Calculated properties

Crystal; Space group; Functional; Result
YPt2ZnGa2; P-3m1; DFT-r2SCAN; "unscreened plasma energy of free electrons 6.05 eV; least unscreened plasma energy over polarisations 4.62 eV; lowest plasmon 14.50 eV; plasmonic quality −ε1/ε2 at 633 nm 0.81; sunlight absorbed by an opaque piece 34 %; daylight through a 10 nm film 42 %"
Ir2 La6 Pt1 Ru1; R3, #146; DFT-r2SCAN; "unscreened plasma energy of free electrons 2.44 eV; least unscreened plasma energy over polarisations 2.33 eV; lowest plasmon 10.35 eV; sunlight absorbed by an opaque piece 48 %; daylight through a 10 nm film 26 %; width of hyperbolic range 0.00 eV"
Ce1 Co1 Ga1; C2/m, #12; DFT-r2SCAN; "unscreened plasma energy of free electrons 1.88 eV; least unscreened plasma energy over polarisations 1.74 eV; lowest plasmon 14.87 eV; sunlight absorbed by an opaque piece 48 %; daylight through a 10 nm film 21 %; width of hyperbolic range 0.00 eV"
V2MnNiIr2Al2; P-4m2; DFT-r2SCAN; "unscreened plasma energy of free electrons 3.82 eV; least unscreened plasma energy over polarisations 3.34 eV; lowest plasmon 19.76 eV; sunlight absorbed by an opaque piece 44 %; daylight through a 10 nm film 22 %; width of hyperbolic range 0.00 eV"
Cd1 Cu2 Nd2; Cmmm, #65; DFT-r2SCAN; "unscreened plasma energy of free electrons 3.92 eV; least unscreened plasma energy over polarisations 3.27 eV; lowest plasmon 12.15 eV; plasmonic quality −ε1/ε2 at 633 nm 0.54; sunlight absorbed by an opaque piece 38 %; daylight through a 10 nm film 37 %"
Cu4Au5Zn; P4/mmm; DFT-r2SCAN; "unscreened plasma energy of free electrons 8.33 eV; least unscreened plasma energy over polarisations 7.94 eV; plasmonic quality −ε1/ε2 at 633 nm 2.4; sunlight absorbed by an opaque piece 18 %; daylight through a 10 nm film 47 %; width of hyperbolic range 0.00 eV"
Cu1 Ru1 Zn4; Cmmm, #65; DFT-r2SCAN; "unscreened plasma energy of free electrons 4.71 eV; least unscreened plasma energy over polarisations 3.83 eV; lowest plasmon 13.37 eV; plasmonic quality −ε1/ε2 at 633 nm 0.01; sunlight absorbed by an opaque piece 44 %; daylight through a 10 nm film 33 %"
Br2 La4 P1 Si1; P2/m, #10; r²SCAN+rVV10; "unscreened plasma energy of free electrons 3.29 eV; least unscreened plasma energy over polarisations 2.24 eV; lowest plasmon 10.31 eV; sunlight absorbed by an opaque piece 58 %; daylight through a 10 nm film 62 %; width of hyperbolic range 0.24 eV"